Computed values

With DFT (PBEsol), we obtain for Co3Au3Sn2 intermetallic (space group #166) (remark: another spin order may be lower) a net moment of 3.46 μB per formula unit.